Calculated properties

Calculations on tetragonal AuNiRu4 (P4/mmm) with GAM yield a lowest optical phonon frequency at Γ (imaginary shown as negative) of 68.34 cm^-1.
Calculations on orthorhombic TiCdCs2S4 (Fddd) with r2SCAN+rVV10 yield a CBM effective mass of 4.20 m_0.
With r2SCAN, we obtain for InSc2C MAX phase a stiffness matrix element C11 of 191 GPa, a stiffness matrix element C12 of 57.0 GPa, a stiffness matrix element C13 of 29.7 GPa, a stiffness matrix element C33 of 197 GPa and a stiffness matrix element C44 of 47.0 GPa.
With OFR2, we obtain for cubic Ni3CdO4 (Pm-3n) a calculated energy gap of 0.0 eV.